Calculated properties

Task: estimate the optB88-vdW result for Ag1 Li1 Nb2 O6 [R3, #146].
Answer: cell volume V (hexagonal axes, Z = 3) 358.5 Å³

Q: What does r2SCAN+rVV10 give for CsLiCd2Cl6 [C2/c]?
A: The cell volume V is 1302 Å³, the number of formula units Z is 4 and the volume per atom is 32.55 Å³.

Task: estimate the MACE-MPA-0 (machine-learned potential) result for YCo2Ge2 [P4/nmm].
Answer: cell volume V (Z = 2) 159.4 Å³

Q: What does PBE give for ordered Na2ZnSn0.5Ge0.5O4 [P-1, #2]?
A: The cell volume V (16 atoms) is 182.1 Å³.

Task: estimate the HSE03 result for Cu4 K1 P3 [R-3m, #166].
Answer: cell volume V (hexagonal axes, 24 atoms) 424.1 Å³

Q: What does rVV10 give for ordered ScBr2I0.5Cl0.5 [Cm, #8]?
A: The cell volume V (16 atoms) is 498.7 Å³ and the volume per atom is 31.17 Å³.

Q: What does HSE06 give for ordered Fe3Al0.5Ga0.5Si2 [P6/mmm, #191] (remark: doubtful)?
A: The cell volume V is 167.8 Å³ and the number of atoms in the cell is 12.

Task: estimate the r2SCAN-L result for Fr2 H4 Pd1 Pt1 [Amm2, #38].
Answer: cell volume V 367.6 Å³ and number of formula units Z 2

Task: estimate the r2SCAN+rVV10 result for ScGeSe [R-3m].
Answer: cell volume V (hexagonal axes) 421.6 Å³ and number of atoms in the cell 18

Q: What does GFN1-xTB (tight binding) give for Hf1 Pt4 Se9 Te1 [P3m1, #156] (remark: doubtful: it relaxed to a cell whose proportions differ from the given one's by over 8%)?
A: The cell volume V is 299.5 Å³ and the number of atoms in the cell is 15.

Task: estimate the LAK result for Cd1 Cl2 [R-3m, #166].
Answer: cell volume V (hexagonal axes, Z = 3) 233.4 Å³

Task: estimate the MACE-MPA-0+D3(BJ) (machine-learned potential) result for S1 Se1 W1 [P-3m1, #164].
Answer: cell volume V (Z = 4) 231.1 Å³